DFT results

Ga<sub>16</sub>PdNi<sub>7</sub>S<sub>32</sub> (space group C2/m, monoclinic)
functional: r2SCAN+rVV10
remark: the magnetic order is undecided
magnetic moment: 4.00 μB per formula unit

CsBaBi (space group P4/nmm)
functional: DFT-r2SCAN
magnetic moment: 0.00 μB per formula unit

Nb<sub>2</sub>Sc<sub>6</sub>C<sub>7</sub> (space group C2, monoclinic)
functional: DFT-r2SCAN
magnetic moment: 0.00 μB per formula unit

AlIn<sub>2</sub>N<sub>3</sub> (space group I-4m2, tetragonal)
functional: r2SCAN+rVV10
magnetic moment: 0.00 μB per formula unit

Ti<sub>4</sub>N<sub>3</sub> (space group I4/mmm, tetragonal)
functional: DFT-r2SCAN
magnetic moment: 0.00 μB per formula unit

LuSc3O6 (space group I212121)
functional: DFT-r2SCAN
magnetic moment: 0.00 μB per formula unit

ZnCoFe<sub>2</sub> (space group P4/mmm, tetragonal)
functional: revTPSS
magnetic moment: 6.75 μB per formula unit

Mn3SeO6 (space group R3)
functional: DFT-PBEsol
remark: another spin order may be lower
magnetic moment: 7.0 μB per formula unit